[r2SCAN-L] BCrO4 (#82): volume of the unit cell = 147.2 Å³, number of atoms in the cell = 12, volume per atom = 12.27 Å³
[DFT-r2SCAN] AgPd4Pt15 (#123): volume of the unit cell (Z = 1) = 305.0 Å³
[DFT-r2SCAN] CN2Ti3Zr3 (#157): volume of the unit cell (9 atoms) = 132.2 Å³
[PET-OMAD-S (machine-learned potential)] C5GeSn4 (#160): volume of the unit cell (hexagonal axes) = 466.3 Å³, number of formula units Z = 3
[PET-OMat-S+D3(BJ) (machine-learned potential)] SiTeZr (#129): volume of the unit cell = 121.6 Å³, number of formula units Z = 2, volume per atom = 20.26 Å³
[MS1] Co5Zr (#216): volume of the unit cell (24 atoms) = 304.2 Å³
[DFT-PBE] Ge2NiZr (#31): volume of the unit cell (Z = 2) = 132.0 Å³
[DFT-r2SCAN] MnV4W (#10): volume of the unit cell = 81.60 Å³, number of atoms in the cell = 6
[DFT-r2SCAN] Ca2MgNi4Sb3 (#115): volume of the unit cell = 191.0 Å³, number of formula units Z = 1
[DFT-PBE] FePS3 (#12): volume of the unit cell (Z = 4) = 448.4 Å³
[DFT-r2SCAN] B7O12Sb (#1): volume of the unit cell = 236.0 Å³, number of formula units Z = 1, volume per atom = 11.80 Å³
[DFT-r2SCAN] ordered Hg0.5Zn0.5S0.5Te0.5 (#24): volume of the unit cell (16 atoms) = 430.4 Å³
[r2SCAN+U+rVV10] LiTi2Cl6 (C2/m): volume of the unit cell = 390.8 Å³, number of atoms in the cell = 18, volume per atom = 21.71 Å³
[PET-OMat-S (machine-learned potential)] NbRe (#65): volume of the unit cell = 65.89 Å³, number of formula units Z = 2
[DFT-r2SCAN] Ag4FNiO2 (#166): volume of the unit cell (hexagonal axes, 24 atoms) = 309.4 Å³
[DFT-PBE] SnGeSi2O8 (P1): volume of the unit cell = 196.8 Å³, number of formula units Z = 1